Computed values

1. NaAsS$_{2}$ in Cc, monoclinic, chlorine atom occupying a sulfur lattice site (4-fold site), 1/16 substitution: r2SCAN meta-GGA energy of substitution 0.0 eV
2. Cu(AsF6)2 in P-1, at 300 K: r2SCAN+rVV10 frequency ω at which the normalized cumulative κ$_{L}$ of 100 nm grains reaches 50% 53 cm^-1, frequency ω at which the normalized cumulative κ$_{L}$ of 100 nm grains reaches 90% 315 cm^-1
3. KYZnTe3 in Cmcm: r2SCAN+rVV10 principal component of the electric field gradient at the zinc site -2.60 ×10²¹ V/m², EFG asymmetry parameter η at the Zn site 0.68, magnitude of C$_{Q}$(Zn) 7.66 MHz, highest pure quadrupole resonance frequency of zinc 2.14 MHz
4. BaMnMoO6 in P312: r2SCAN+U energy above the convex hull 80 meV atom⁻¹, theoretical density 4.93 g/cm³
5. ScAgGa in P31m, trigonal: BEEF-vdW D(E) averaged from about 0.4 eV below to about 0.4 eV above E$_{F}$ 0.635 states/eV per atom
6. CaHf(PO$_{4}$)$_{2}$ in P$\bar{3}$m1, trigonal: r2SCAN meta-GGA magnitude of C$_{Q}$(Hf) 1255 MHz, highest pure quadrupole resonance frequency of hafnium 269 MHz, principal component of the electric field gradient at the phosphorus site -4.28 ×10²¹ V/m², EFG asymmetry parameter η at the P site 0.00
7. alpha-lead(II) oxide(103) in P4/nmm, tetragonal, top layer Pb, then O, from the bulk band edges: HSE06 hybrid DFT E$_{vac}$ − E$_{CBM}$ 3.0 eV
8. Cs$_{2}$CuF$_{4}$ in Cmce, orthorhombic: r2SCAN meta-GGA energy above the convex hull 0.0 meV atom⁻¹, atomisation energy per atom 3.80 eV/atom, theoretical density 4.93 g/cm³